First-principles data

SevenNet-0 (machine-learned potential) run on neodymium dioxide (C2/m) finished: unit cell volume (12 atoms) = 177.3 Å³
r2SCAN+rVV10 run on C15H19N (P-1) finished: unit cell volume (70 atoms) = 574.0 Å³, volume per atom = 8.200 Å³
DFT-r2SCAN run on Cs3HO4S (P-43m) finished: unit cell volume (Z = 1) = 214.1 Å³, volume per atom = 23.79 Å³
DFT-r2SCAN run on AlB2Mg (R3m) finished: unit cell volume (hexagonal axes) = 137.0 Å³, number of formula units Z = 3
DFT-PBEsol run on S2SnTa (P6_3/mmc) finished: unit cell volume (Z = 2) = 163.7 Å³, volume per atom = 20.47 Å³
SevenNet-0 (machine-learned potential) run on delafossite AgO2Sc (R-3m) finished: unit cell volume (hexagonal axes) = 170.8 Å³, number of atoms in the cell = 12
DFT-r2SCAN run on Ba3H2O5Y2 (Imm2) finished: unit cell volume (24 atoms) = 445.0 Å³
r2SCAN+D3(BJ) run on CdHgSe3Zn (Cm) finished: unit cell volume (24 atoms) = 636.1 Å³
r2SCAN+U run on CoLa2O6Sc (Fm-3m) finished: unit cell volume = 474.8 Å³, number of atoms in the cell = 40
BEEF-vdW run on Ruddlesden-Popper strontium orthostannate (I4/mmm) finished: unit cell volume = 217.7 Å³, number of formula units Z = 2
MACE-MPA-0 (machine-learned potential) run on spinel CdS4Y2 finished: unit cell volume = 1456 Å³, number of formula units Z = 8
DFT-r2SCAN run on calcium fluoride (Fm-3m) finished: unit cell volume = 161.3 Å³, number of formula units Z = 4
DFT-r2SCAN run on ThZr2F12 (C2/m) finished: unit cell volume = 824.4 Å³, number of formula units Z = 4
N12 run on ordered HgS0.5Se0.5 (I-42d) finished: unit cell volume (16 atoms) = 441.7 Å³, volume per atom = 27.61 Å³
DFT-PBEsol run on Cs3FH2 (Cmmm) finished: unit cell volume = 688.3 Å³, number of atoms in the cell = 24, volume per atom = 28.68 Å³
DFT-PBE run on Cr4O5 (Cmcm) finished: unit cell volume (36 atoms) = 360.0 Å³, volume per atom = 10.00 Å³
DFT-PBEsol run on N2NbTa (P3m1) finished: unit cell volume = 125.3 Å³, number of formula units Z = 3
r2SCAN+rVV10 run on Cl5Cs2FRe (I4mm) finished: unit cell volume = 510.8 Å³, number of atoms in the cell = 18
DFT-r2SCAN run on GaInPd2 (P6_3/mmc) finished: unit cell volume = 137.1 Å³, number of formula units Z = 2
DFT-r2SCAN run on CaLi2Zn2 (I4/mmm) finished: unit cell volume = 202.4 Å³, number of formula units Z = 2, volume per atom = 20.24 Å³
PET-MAD-S 1.6 (machine-learned potential) run on CNa6Se (P-6m2) finished: unit cell volume = 178.1 Å³, number of formula units Z = 1, volume per atom = 22.27 Å³
MACE-MPA-0 (machine-learned potential) run on Li2O6OsSr (Fm-3m) finished: unit cell volume = 619.4 Å³, number of formula units Z = 4
DFT-PBEsol run on Cd4CuGaO6 (P2/m) finished: unit cell volume (12 atoms) = 145.1 Å³
rVV10 run on C20H10N4O2 (P-1) finished: unit cell volume (36 atoms) = 356.6 Å³